Calculated properties

According to r²SCAN+U, trigonal Cl6 Na1 Sc1 V1 [P-31c, No. 163] has a Sc 3d orbital occupancy per atom of 1.5, a V 3d orbital occupancy per atom of 3.6, a normalized first moment of the occupied V 3d projected density of states about the VBM of -0.84 eV, a Cl 3p orbital occupancy per atom of 5.5 and a normalized first moment of the occupied Cl 3p projected density of states about the VBM of -3.57 eV.